Computed values

Q: What does HSE give for cesium zinc manganese chloride (Cs2ZnMnCl6) (space group Fm-3m, cubic)?
A: The calculated minimum direct band gap is 3.41 eV.

Q: What does r²SCAN+U shifted to the HSE06 gap give for uranium molybdenum oxide (UMoO4) (space group Cmmm, orthorhombic)?
A: The refractive index in the long-wavelength limit is 2.32, the ε_∞ is 5.36, the optical constant n at 589 nm is 2.46, the birefringence in the long-wavelength limit is 0.125, the refractive-index anisotropy at 589 nm is 0.135 and the direct absorption onset at α = 1 μm⁻¹ is 1.91 eV.

Q: What does r²SCAN give for yttrium magnesium silicide (YMgSi2) (space group Pnma, orthorhombic)?
A: The CIE L* is 75, the a* is 1, the CIE b* is 0.00 and the CIELAB chroma is 1.

Q: What does r²SCAN give for CaAu8Sb3 (space group P1)?
A: The Ca-site V_zz is -0.54 ×10²¹ V/m², the EFG asymmetry parameter η at the Ca site is 0.47, the absolute value of the nuclear quadrupole coupling constant of calcium is 0.534 MHz and the highest nuclear quadrupole resonance frequency of calcium is 0.112 MHz.